Simulation summary

With rVV10, we obtain for silver cyanide (space group R3m) a cell volume per atom of 18.0 A^3/atom.
Calculations on MgIn3Ga2O8 (space group Imm2) with DFT-r2SCAN yield a cell volume per atom of 12.3 A^3/atom.
Calculations on CuAg2P2O7 (space group C2/c) with r2SCAN+U yield a cell volume per atom of 13.4 A^3/atom.
With DFT-r2SCAN, we obtain for Fe2CuTlSe2S2 (space group Ccc2) a cell volume per atom of 25.3 A^3/atom.